When InIBr₂ [P1̄] is calculated with r²SCAN+rVV10, the energy above the convex hull is 5 meV atom⁻¹, the cohesive energy per atom is 2.64 eV atom⁻¹, the ρ is 4.88 g cm⁻³ and the E_form (SOC) is -0.865 eV atom⁻¹.
When Ni₂CoP₂O₈ [P2₁] is calculated with r²SCAN+U, the energy above the convex hull is 2 meV atom⁻¹ and the ρ is 4.31 g cm⁻³.
We ran r2SCAN meta-GGA on LiClO₄ [Pnma] and found that its energy above the convex hull is 64 meV atom⁻¹, its cohesive energy per atom is 3.02 eV atom⁻¹ and its ρ is 2.50 g cm⁻³. As measured, LiClO4 (Pnma) has a density of 2.43 g/cm³ (given as specific gravity).
When AuAsF6 [Ia-3] is calculated with r2SCAN meta-GGA, the energy above the convex hull is 63 meV atom⁻¹, the cohesive energy per atom is 3.25 eV atom⁻¹, the ρ is 5.97 g cm⁻³ and the E_form (SOC) is -1.788 eV atom⁻¹.
We ran r²SCAN+rVV10 on C16H16N4O [P-1] and found that its energy above the convex hull is 238 meV atom⁻¹, its cohesive energy per atom is 4.96 eV atom⁻¹ and its ρ is 1.44 g cm⁻³.
When MgLiCsPo₂ [I4̄m2] is calculated with r²SCAN+rVV10, the energy above the convex hull is 0.0 meV atom⁻¹, the cohesive energy per atom is 2.89 eV atom⁻¹, the ρ is 5.49 g cm⁻³ and the E_form (SOC) is -0.978 eV atom⁻¹.
We ran r2SCAN meta-GGA on TbTmMgS4 [Imma] (remark: 4f levels left out) and found that its energy above the convex hull is 11 meV atom⁻¹ and its ρ is 4.68 g cm⁻³.
We ran r²SCAN+rVV10 on W2Te3Se [P-6m2] and found that its energy above the convex hull is 49 meV atom⁻¹, its cohesive energy per atom is 4.69 eV atom⁻¹, its ρ is 9.44 g cm⁻³ and its E_form (SOC) is -0.162 eV atom⁻¹.
We ran r²SCAN+U on MnGaMoO₆ (manganese gallium molybdenum oxide) [P4₂nm] and found that its energy above the convex hull is 39 meV atom⁻¹ and its ρ is 5.76 g cm⁻³.
We ran r²SCAN+rVV10 on Na2PaU2Se6 [C2/m] and found that its energy above the convex hull is 50 meV atom⁻¹, its cohesive energy per atom is 4.96 eV atom⁻¹, its ρ is 6.49 g cm⁻³ and its E_form (SOC) is -1.543 eV atom⁻¹.
We ran r²SCAN+rVV10 on C₁₆H₁₄CdN₄O₂Se₂ [P2₁/c] and found that its energy above the convex hull is 259 meV atom⁻¹, its cohesive energy per atom is 4.89 eV atom⁻¹ and its ρ is 2.08 g cm⁻³.
When KMg₂(HPO₄)(PO₄)·15H₂O [P1] is calculated with r²SCAN+rVV10, the energy above the convex hull is 24 meV atom⁻¹, the cohesive energy per atom is 3.95 eV atom⁻¹ and the ρ is 1.85 g cm⁻³.